At the r2SCAN+U level, lithium zinc silicate (I-42m) shows a volume of the unit cell (16 atoms) of 160.0 Å³.

At the r²SCAN level, ScTc4Ge2 (P42/mnm) shows a volume of the unit cell (Z = 2) of 220.6 Å³.

According to r2SCAN+rVV10, Au3HfTe4 (P-43m) has a volume of the unit cell (Z = 1) of 233.4 Å³ and a volume per atom of 29.17 Å³.

At the PET-OMat-S (machine-learned potential) level, CaPb4Se5 (I4/m) shows a volume of the unit cell of 587.8 Å³ and a number of formula units Z of 2.

At the CHGNet 0.3.0 (machine-learned potential) level, fluorite-type SiO2 (Fm-3m) shows a volume of the unit cell (12 atoms) of 101.0 Å³ and a volume per atom of 8.419 Å³.

At the r2SCAN+SOC level, YTiP2 (R-3m) shows a volume of the unit cell (hexagonal axes) of 225.4 Å³ and a number of formula units Z of 3.

At the GGA-PBEsol level, orthorhombic lanthanum gallate shows a volume of the unit cell of 235.2 Å³, a number of atoms in the cell of 20 and a volume per atom of 11.76 Å³.

According to GGA-PBEsol, Sn3Si3P8 (Pm) has a volume of the unit cell of 321.2 Å³, a number of atoms in the cell of 14 and a volume per atom of 22.94 Å³.

At the HSE level, Sc6TeO12 (R-3) shows a volume of the unit cell (hexagonal axes) of 645.5 Å³, a number of atoms in the cell of 57 and a volume per atom of 11.32 Å³.

At the PET-OMat-S (machine-learned potential) level, AlB2N3 (P63mc) shows a volume of the unit cell of 90.18 Å³ and a number of formula units Z of 2.

According to HSE, La4AsPTe2 (Pmm2) has a volume of the unit cell (Z = 1) of 248.8 Å³.

At the GGA-PBE level, GaAuS3 (C2/c) shows a volume of the unit cell (20 atoms) of 422.1 Å³.

At the HSE12s level, Sr2BeP2 (Cmc21) shows a volume of the unit cell of 492.8 Å³ and a number of formula units Z of 4.

At the GGA-PBEsol level, NbV3Fe4Sb4 (P-43m) shows a volume of the unit cell of 192.0 Å³ and a number of formula units Z of 1.

According to r²SCAN, NaCdGeAs2 (P-1) has a volume of the unit cell of 491.8 Å³ and a number of formula units Z of 4.

According to r²SCAN, NiHfS2 (P21/m) has a volume of the unit cell (Z = 2) of 135.1 Å³.